Computed values

crystal & symmetry & method & result \\
\hline
YLi$_{2}$NaAs$_{2}$ & P$\bar{3}$m1, trigonal & vdW-DF-C09 & unit-cell volume 112.2 Å³; number of formula units Z 1 \\
Be$_{2}$CdSe$_{3}$ & Cc, monoclinic & HSE06 & unit-cell volume (24 atoms) 488.4 Å³; volume per atom 20.35 Å³ \\
ZnCdO$_{2}$ & P3m1, trigonal & MACE-MPA-0 (machine-learned potential) & unit-cell volume 58.33 Å³; number of formula units Z 1 \\
melilite-type CdBa$_{2}$Ge$_{2}$O$_{7}$ & - & PBEsol & unit-cell volume 413.5 Å³; number of formula units Z 2 \\
HfTeSe$_{4}$ & P2/m, monoclinic & vdW-DF-cx & unit-cell volume 156.2 Å³; number of formula units Z 1 \\
Zr$_{7}$Mg & Immm, orthorhombic & PBEsol & unit-cell volume (Z = 2) 358.3 Å³; volume per atom 22.40 Å³ \\
NiPdCo & P3m1, trigonal & MACE-MPA-0 (machine-learned potential) & unit-cell volume (Z = 1) 38.02 Å³ \\
Ti$_{3}$SrBa$_{2}$O$_{9}$ & P3m1, trigonal & PBE & unit-cell volume (Z = 1) 196.8 Å³ \\
Pt$_{7}$Fe$_{2}$ & P$\bar{6}$2m, hexagonal & EAM (force field) & unit-cell volume (9 atoms) 126.0 Å³ \\
MoLaRa$_{2}$O$_{6}$ & Fm$\bar{3}$m, cubic & PBEsol & unit-cell volume 642.6 Å³; number of atoms in the cell 40 \\
Zn$_{2}$CaN$_{2}$ & P$\bar{3}$m1, trigonal & r2SCAN+rVV10 & unit-cell volume (Z = 1) 60.65 Å³ \\
Sn$_{4}$Rh$_{6}$La & P$\bar{6}$m2, hexagonal & r2SCAN & unit-cell volume 202.9 Å³; number of formula units Z 1 \\
IrSe2 & Pnma & BEEF-vdW & unit-cell volume (Z = 8) 493.9 Å³ \\
Ag$_{2}$MgSiSSe$_{3}$ & Cm, monoclinic & PET-OMat-S (machine-learned potential) & unit-cell volume 396.9 Å³; number of atoms in the cell 16 \\
Ru$_{2}$SrCaO$_{6}$ & Imm2, orthorhombic & revPBE & unit-cell volume (20 atoms) 247.3 Å³ \\
SnPtIr$_{5}$Ti & P4/mmm, tetragonal & r2SCAN & unit-cell volume (Z = 1) 119.9 Å³ \\
ScSbTe$_{3}$ & R3m, rhombohedral & r2SCAN+rVV10 & unit-cell volume (hexagonal axes, 15 atoms) 467.4 Å³ \\
TiCs$_{2}$O$_{3}$ & Cmcm, orthorhombic & r2SCAN & unit-cell volume (Z = 4) 561.8 Å³; volume per atom 23.41 Å³ \\
HfCrRbF$_{7}$ & Cmc2$_{1}$, orthorhombic & r2SCAN+U & unit-cell volume 595.6 Å³; number of atoms in the cell 40; volume per atom 14.89 Å³ \\
GaInHgSe$_{2}$ & Pmn2$_{1}$, orthorhombic & r2SCAN+rVV10 & unit-cell volume (Z = 2) 282.5 Å³ \\
AlScN$_{2}$ & R3m, rhombohedral & PET-OMat-S+D3(BJ) (machine-learned potential) & unit-cell volume (hexagonal axes) 148.4 Å³; number of formula units Z 3; volume per atom 12.36 Å³ \\
AlAuTe$_{2}$ & R$\bar{3}$m, rhombohedral & PBE & unit-cell volume (hexagonal axes) 295.2 Å³; number of formula units Z 3 \\
Mg$_{6}$SeTe$_{5}$ & Cmmm, orthorhombic & r2SCAN & unit-cell volume 608.6 Å³; number of atoms in the cell 24 \\
bcc Ta & - & AM05 & unit-cell volume (2 atoms) 35.20 Å³ \\
Ir$_{2}$Th$_{2}$C & P$\bar{3}$m1, trigonal & r2SCAN & unit-cell volume (Z = 1) 105.1 Å³ \\
Eu$_{2}$B$_{5}$O$_{9}$Cl & Pnn2, orthorhombic & r2SCAN & unit-cell volume 835.7 Å³; number of formula units Z 4; volume per atom 12.29 Å³ \\
tetragonal BaFe2As2 & I4/mmm & PBEsol & unit-cell volume 188.5 Å³; number of atoms in the cell 10 \\
IrRh$_{5}$Hf$_{4}$ & C2/m, monoclinic & r2SCAN & unit-cell volume 327.6 Å³; number of formula units Z 2 \\
VAl$_{3}$O$_{7}$ & R3m, rhombohedral & r2SCAN & unit-cell volume (hexagonal axes, Z = 3) 360.7 Å³ \\
L12 Rh$_{3}$Ti & - & PBEsol & unit-cell volume (4 atoms) 54.93 Å³ \\
ordered Zr$_{0.5}$Ti$_{0.5}$As & R$\bar{3}$m, rhombohedral & r2SCAN+SOC & unit-cell volume (hexagonal axes) 225.8 Å³; number of atoms in the cell 12 \\
TaN & P6$_{3}$mc, hexagonal & PET-OMat-S (machine-learned potential) & unit-cell volume (Z = 2) 52.70 Å³ \\